DFT results

When LaAgSn intermetallic (P6₃/mmc, hexagonal) is calculated with r2SCAN, the electric field gradient Vzz at Sn is -4.76 ×10²¹ V/m² and the ηQ(Sn) is 0.00. We ran PET-OMat-S (machine-learned potential) on Mn₂Hf₂CSi₂ (I4/mmm, tetragonal) and found that its compression modulus is 168 GPa. We ran r2SCAN+rVV10 on C₃H₈AgN₅O₂ (P2₁, monoclinic) and found that its per-atom electron population of the occupied Ag(4d) states is 9.8, its Ag 4d-band center vs. VBM (occupied states) is -2.39 eV, its per-atom electron population of the occupied C(2p) states is 2.1, its C 2p-band center vs. VBM (occupied states) is -5.67 eV, its per-atom electron population of the occupied O(2p) states is 4.6 and its O 2p-band center vs. VBM (occupied states) is -3.64 eV. We ran r2SCAN+U shifted to the HSE06 gap on Er2Co(SO4)2(TeO3)2 (P-1) and found that its refractive index extrapolated to infinite wavelength is 1.82, its electronic dielectric constant is 3.31, its n at 589 nm is 1.85, its static electronic birefringence is 0.084, its optical anisotropy Δn (589 nm) is 0.093 and its Abbe coefficient is 44. When the lanthanum yttrium aluminum oxide LaYAl₂O₆ (Imm2, orthorhombic) (under uniaxial strain of -0.8% in the [100] direction) is calculated with PBEsol, the volume per atom is 10.4 A^3/atom. We ran vdW-DF-cx on Li₂ZnBr₃Cl (Cm, monoclinic) and found that its mixing energy relative to Li₂ZnBr₄ and Li₂ZnCl₄ in the P4̄2m structure is 1.702 meV/atom. When SrPt₂Al₂ intermetallic (I4/mmm, tetragonal) is calculated with r2SCAN, the calculated band gap Eg is 0.00 eV. We ran r2SCAN with HSE06 band edges on Hf vacancy in CuScHfSe4 (Imma) (in the growth that favours it most) and found that its energy of defect formation with the Fermi level at the gap centre is 2.84 eV.